Calculated properties

We ran r2SCAN on PaSr₂K₃O₆ in C2/m and found that its EFG V_zz (Sr) is 8.08 ×10²¹ V/m², its η_Q(Sr) is 0.02, its Sr NQCC (absolute value) is 59.6 MHz, its frequency of the uppermost Sr NQR line is 9.93 MHz, its EFG V_zz (Pa) is 26.2 ×10²¹ V/m² and its η_Q(Pa) is 0.05.
We ran r2SCAN on ZnZr₆O in P1̄ and found that its ΔE_f is -0.76 eV per atom.
When Sn₅F₁₂ in P2₁/c is calculated with r2SCAN, the average volume per atom is 16.7 A^3/atom.
We ran r2SCAN on Ta₅Ge in C2/m and found that its ΔE_f is -0.04 eV per atom.
When InHf₈ in I4/mmm is calculated with r2SCAN, the spectral reflectance R(λ) at 450 nm is 49 %, the spectral reflectance R(λ) at 550 nm is 53 %, the spectral reflectance R(λ) at 633 nm is 57 % and the spectral reflectance R(λ) at 650 nm is 58 %.
When Ni₄Fe in Immm (+1.5% biaxial strain parallel to (100)) is calculated with WC, the magnetic moment per atom is 1.06 Bohr magnetons per atom. In the lab, unstrained Ni0.8Fe0.2 (alloy, Fm-3m) shows a saturation moment per atom of 1 μB.
When TaMoN(001) deposited on MgTe₂O₅(110) is calculated with r2SCAN+rVV10 with HSE06 band edges (remark: this method failed a lab check: a barrier's change between two metals on one substrate), the φ_Bn is 1.35 eV and the φ_Bp is 1.92 eV.
When Al₃ZnPd₂Zr₃ in P6̄2m is calculated with r2SCAN, the average volume per atom is 17.6 A^3/atom.
When PtCaSiN in P4/nmm is calculated with r2SCAN, the electron-phonon resistivity at 300 K is 34.4 μΩ·cm.
When La₂BaO₄ in Fd3̄m is calculated with r2SCAN, of the electrons alone, at long wavelengths, the birefringence magnitude is 0.000 and the refractive index is 1.928.
When Sn₃PtCa₂ in Cm is calculated with r2SCAN, the bulk modulus B is 61 GPa.
We ran PBEsol on Np2Rh2Sn in P4/mbm (+3% uniaxial strain along [001]) and found that its computed E_gap is 0.00 eV.
When Cd₄CsP₃ in P4/mmm is calculated with r2SCAN+rVV10, the shear modulus of elasticity is 20.1 GPa, the modulus of elasticity is 50.9 GPa, the Poisson's ratio is 0.27, the ρ is 5.47 g/cm^3, the modulus of hydrostatic compression is 34.7 GPa and the universal anisotropy index A^U is 0.65.
We ran r2SCAN + spin-orbit coupling on LaLiGe₂ in Pnma (remark: The undoped crystal's own electrons and holes change the coefficient by 10 μV/K or more up to 10²¹ per cm³ at 300 K, up to 10²¹ at 600 K and up to 10²¹ at 900 K, and the second set's often at heavier doping and lower temperature too. Those values, of which some even have their sign reversed, hang on the overlap, and on giving electrons and holes the same relaxation time. r2SCAN can close a real gap. HSE06 gives these bands no gap) and found that its intrinsic carrier density at room temperature is 8.3e+20 cm⁻³, its intrinsic carrier density at 600 K is 8.8e+20 cm⁻³ and its intrinsic carrier density at 900 K is 9.9e+20 cm⁻³.
We ran r2SCAN+rVV10 on CrGeS₃ in P2₁/m and found that its exfoliation energy per unit area is 18.6 meV/Å², its energy per atom required to isolate a layer from the bulk is 40 meV/atom, its exfoliation energy from a more stable stacking is 19.2 meV/Å² and its ionisation energy I of the free-standing layer is 5.84 eV.
We ran r2SCAN+U on UEuO₃ in Pnma and found that its m_e*[010] is 1.4 m₀, its electron effective mass along the a axis is 2.1 m₀ and its electron effective mass along c is 2.6 m₀.
When Ni₄Co₁₁ in P4₂/mnm is calculated with r2SCAN + spin-orbit coupling, the MCA constant is -0.68 MJ/m³, the magnetocrystalline anisotropy (MCA) is -0.046 meV per magnetic atom and the magnetic polarization J (spin only) is 1.66 T.
When NiS₂C₂N₂ in C2/m is calculated with r2SCAN+rVV10 and HSE06, the ion-clamped dielectric constant is 4.15, the phonon contribution to the static permittivity is 1.11, the refractive index is 2.04, the birefringence magnitude is 0.576, the R (below E_g) is 0.117 and the electronic polarizability α_e is 13.4 Å³ per formula unit.
We ran r2SCAN on CuNi₅Ti₄ in P4/mmm and found that its Ni–Cu nearest-neighbor distance is 2.49 Å and its Ti–Ni nearest-neighbor distance is 2.52 Å.
When IrNiMnNb in Pmmm is calculated with r2SCAN, the magnetic moment on the niobium atom is -0.49 Bohr magnetons, the magnetic moment on the manganese atom is 3.24 Bohr magnetons, the magnetic moment on the nickel atom is 0.14 Bohr magnetons and the magnetic moment on the iridium atom is 0.11 Bohr magnetons.
We ran PBEsol on an ordered Cd₀.₄Zn₀.₆Se(112̄0) slab in R3m (8.2 Å slab) and found that its γ_surf is 0.33 J m⁻².
When Al₃ZnSc₃Si₂ in P6̄2m is calculated with PET-OMat-S (machine-learned potential), the elastic stiffness constant C44 is 68.02 GPa, the Poisson's ratio (Voigt–Reuss–Hill average) is 0.262, the isotropic aggregate V_P is 6.707 km s⁻¹, the aggregate shear-wave velocity V_S is 3.807 km s⁻¹ and the Debye temperature from elastic constants is 486.8 K.
We ran r2SCAN on Ca₃TeO₆ in P2₁/c and found that its ΔE_f is -2.62 eV per atom.
When WGaBaO₅ in C2/c is calculated with HSE06, the maximum absolute local magnetic moment on W (atomic-sphere integration) is 0.43 Bohr magnetons.